DFT results

tetragonal Mg-Ag-Zn compound MgAg9Zn2 in P4/mmm, tetragonal
functional: r2SCAN meta-GGA
Bader volume averaged over Mg sites: 6.1 Å^3
Bader volume averaged over Ag sites: 18.7 Å^3
Bader volume averaged over Zn sites: 13.9 Å^3

PdCu4Zn in C2/m
functional: r2SCAN meta-GGA
Bader volume averaged over Pd sites: 15.9 Å^3
Bader volume averaged over Cu sites: 11.7 Å^3
Bader volume averaged over Zn sites: 11.5 Å^3

Ba2AlGe3 in Pmm2
functional: r2SCAN meta-GGA
Bader volume averaged over Ba sites: 29.0 Å^3
Bader volume averaged over Al sites: 17.4 Å^3
Bader volume averaged over Ge sites: 31.2 Å^3

trigonal VMnCAs in P-3m1, trigonal
functional: r2SCAN meta-GGA
Bader volume averaged over V sites: 8.7 Å^3
Bader volume averaged over Mn sites: 9.1 Å^3
Bader volume averaged over C sites: 11.1 Å^3
Bader volume averaged over As sites: 18.4 Å^3

LaNi2Ir in R-3m
functional: r2SCAN meta-GGA
Bader volume averaged over La sites: 21.8 Å^3
Bader volume averaged over Ni sites: 13.9 Å^3
Bader volume averaged over Ir sites: 23.7 Å^3

trigonal K-Hg compound K2Hg7 in P-3m1, trigonal
functional: r2SCAN meta-GGA
Bader volume averaged over K sites: 21.9 Å^3
Bader volume averaged over Hg sites: 31.6 Å^3

monoclinic lithium calcium tin nitride Li4Ca3Sn2N6 in C2/m, monoclinic
functional: r2SCAN meta-GGA
Bader volume averaged over Li sites: 3.1 Å^3
Bader volume averaged over Ca sites: 13.4 Å^3
Bader volume averaged over Sn sites: 14.9 Å^3
Bader volume averaged over N sites: 20.0 Å^3

triclinic cesium plutonium oxide CsPu3O9 in P-1, triclinic
functional: r²SCAN+U
Bader volume averaged over Cs sites: 36.4 Å^3
Bader volume averaged over Pu sites: 14.9 Å^3
Bader volume averaged over O sites: 15.9 Å^3

ScNi2Sn in P63/mmc
functional: r2SCAN meta-GGA
Bader volume averaged over Sc sites: 10.7 Å^3
Bader volume averaged over Ni sites: 14.8 Å^3
Bader volume averaged over Sn sites: 21.4 Å^3

cubic Sc-Ni-Ag compound ScNi4Ag in F-43m, cubic
functional: r2SCAN meta-GGA
Bader volume averaged over Sc sites: 10.1 Å^3
Bader volume averaged over Ni sites: 12.7 Å^3
Bader volume averaged over Ag sites: 16.9 Å^3

orthorhombic K5SbO4F2 in Amm2, orthorhombic
functional: r2SCAN meta-GGA
Bader volume averaged over K sites: 20.3 Å^3
Bader volume averaged over Sb sites: 13.9 Å^3
Bader volume averaged over O sites: 20.2 Å^3
Bader volume averaged over F sites: 18.7 Å^3

rhombohedral potassium copper cadmium fluoride K2Cu3CdF12 in R-3m, rhombohedral
functional: r2SCAN meta-GGA
Bader volume averaged over K sites: 23.1 Å^3
Bader volume averaged over Cu sites: 7.2 Å^3
Bader volume averaged over Cd sites: 14.4 Å^3
Bader volume averaged over F sites: 14.6 Å^3

orthorhombic Na2(H2SeO3)(SeO4)·H2O in Cmc2_1, orthorhombic
functional: r2SCAN meta-GGA
Bader volume averaged over Na sites: 8.4 Å^3
Bader volume averaged over H sites: 1.9 Å^3
Bader volume averaged over Se sites: 11.4 Å^3
Bader volume averaged over O sites: 16.9 Å^3

tetragonal YIn(AsO4)2 in I-4m2, tetragonal
functional: r2SCAN meta-GGA
Bader volume averaged over Y sites: 11.6 Å^3
Bader volume averaged over In sites: 11.2 Å^3
Bader volume averaged over As sites: 7.7 Å^3
Bader volume averaged over O sites: 14.2 Å^3

rhombohedral potassium cerium manganese selenide K4Ce3MnSe8 in R-3m, rhombohedral
functional: r²SCAN+rVV10
Bader volume averaged over K sites: 21.5 Å^3
Bader volume averaged over Ce sites: 20.5 Å^3
Bader volume averaged over Mn sites: 14.1 Å^3
Bader volume averaged over Se sites: 38.5 Å^3

orthorhombic Ba-Ag-Ga compound Ba6AgGa2 in Immm, orthorhombic
functional: r2SCAN meta-GGA
Bader volume averaged over Ba sites: 40.0 Å^3
Bader volume averaged over Ag sites: 60.1 Å^3
Bader volume averaged over Ga sites: 43.2 Å^3

Ca2MgZn5 in Cmcm
functional: r2SCAN meta-GGA
Bader volume averaged over Ca sites: 15.4 Å^3
Bader volume averaged over Mg sites: 17.3 Å^3
Bader volume averaged over Zn sites: 23.6 Å^3

Y3Ga5O12 in Ia-3d
functional: r2SCAN meta-GGA
Bader volume averaged over Y sites: 12.0 Å^3
Bader volume averaged over Ga sites: 8.0 Å^3
Bader volume averaged over O sites: 13.0 Å^3

tetragonal Ta-W compound TaW8 in I4/mmm, tetragonal
functional: r2SCAN meta-GGA
Bader volume averaged over Ta sites: 14.0 Å^3
Bader volume averaged over W sites: 16.4 Å^3

monoclinic Co-Ni compound Co2Ni in C2/m, monoclinic
functional: r2SCAN meta-GGA
Bader volume averaged over Co sites: 10.6 Å^3
Bader volume averaged over Ni sites: 10.8 Å^3

ScRuIrSn in F-43m
functional: r2SCAN meta-GGA
Bader volume averaged over Sc sites: 9.4 Å^3
Bader volume averaged over Ru sites: 18.4 Å^3
Bader volume averaged over Ir sites: 21.7 Å^3
Bader volume averaged over Sn sites: 15.6 Å^3

monoclinic LaUO2(CN2) in Cm, monoclinic
functional: r2SCAN meta-GGA
Bader volume averaged over La sites: 19.3 Å^3
Bader volume averaged over U sites: 20.4 Å^3
Bader volume averaged over C sites: 8.2 Å^3
Bader volume averaged over O sites: 13.8 Å^3
Bader volume averaged over N sites: 18.5 Å^3

hexagonal Ho-Pt-In compound HoPtIn in P-62m, hexagonal
functional: r2SCAN meta-GGA
Bader volume averaged over Ho sites: 16.1 Å^3
Bader volume averaged over Pt sites: 27.0 Å^3
Bader volume averaged over In sites: 20.8 Å^3

tetragonal beryllium phosphide BeP2 in P4_12_12, tetragonal
functional: r2SCAN meta-GGA
Bader volume averaged over Be sites: 2.4 Å^3
Bader volume averaged over P sites: 23.4 Å^3

Ba2ScPd4Sn3 in P-4m2
functional: r2SCAN meta-GGA
Bader volume averaged over Ba sites: 26.4 Å^3
Bader volume averaged over Sc sites: 13.8 Å^3
Bader volume averaged over Pd sites: 25.4 Å^3
Bader volume averaged over Sn sites: 25.1 Å^3

triclinic C12H25NO5 in P1, triclinic
functional: r²SCAN+rVV10
Bader volume averaged over C sites: 7.6 Å^3
Bader volume averaged over H sites: 5.7 Å^3
Bader volume averaged over O sites: 16.7 Å^3
Bader volume averaged over N sites: 11.9 Å^3

rhombohedral titanium cobalt silicide Ti2Co3Si2 in R3m, rhombohedral
functional: r2SCAN meta-GGA
Bader volume averaged over Ti sites: 9.2 Å^3
Bader volume averaged over Co sites: 13.1 Å^3
Bader volume averaged over Si sites: 15.1 Å^3

La4AgAl3 in P4/mmm
functional: r2SCAN meta-GGA
Bader volume averaged over La sites: 25.4 Å^3
Bader volume averaged over Ag sites: 29.7 Å^3
Bader volume averaged over Al sites: 29.9 Å^3

kesterite Cu2BeSnSe4
functional: r2SCAN meta-GGA
Bader volume averaged over Cu sites: 15.2 Å^3
Bader volume averaged over Be sites: 2.5 Å^3
Bader volume averaged over Sn sites: 21.2 Å^3
Bader volume averaged over Se sites: 29.5 Å^3

monoclinic sodium lead cerium selenide Na2PbCeSe4 in P2/m, monoclinic
functional: r²SCAN+rVV10
Bader volume averaged over Na sites: 9.9 Å^3
Bader volume averaged over Pb sites: 24.9 Å^3
Bader volume averaged over Ce sites: 19.8 Å^3
Bader volume averaged over Se sites: 37.6 Å^3

triclinic C22H10Cl6 in P-1, triclinic
functional: r²SCAN+rVV10
Bader volume averaged over C sites: 9.9 Å^3
Bader volume averaged over H sites: 6.8 Å^3
Bader volume averaged over Cl sites: 28.3 Å^3

monoclinic manganese niobium oxide Mn4Nb2O9 in Cc, monoclinic
functional: r²SCAN+U
Bader volume averaged over Mn sites: 10.1 Å^3
Bader volume averaged over Nb sites: 9.2 Å^3
Bader volume averaged over O sites: 12.9 Å^3